crystal	symmetry	method	remark	result
LiHg2TlSe2S2	C2	DFT (PBEsol)	-	unit cell volume (16 atoms) 415.4 Å³; volume per atom 25.96 Å³
CoRuCu	P3m1	MACE-MPA-0 (machine-learned potential)	-	volume of the conventional unit cell 37.36 Å³; number of atoms in the cell 3; volume per atom 12.45 Å³
CuIn2AsS2	I-4m2	DFT (PBEsol)	-	cell volume (12 atoms) 277.3 Å³
In2Al3As3Sb2	R3m	r2SCAN meta-GGA	-	cell volume V (hexagonal axes, 30 atoms) 825.3 Å³
Sr2MnReSi2	P-4m2	HISS	doubtful	unit cell volume 150.7 Å³; number of atoms in the cell 6
Cs2PdI6	Fm-3m	DFT (PBE)	-	cell volume (Z = 4) 1604 Å³
Ba2YGaS5	Cmc2_1	MACE-MPA-0+D3(BJ) (machine-learned potential)	-	unit cell volume (Z = 4) 935.7 Å³; volume per atom 25.99 Å³
double perovskite Ba2ScNbO6	-	r2SCAN meta-GGA	-	cell volume 559.2 Å³; number of formula units Z 4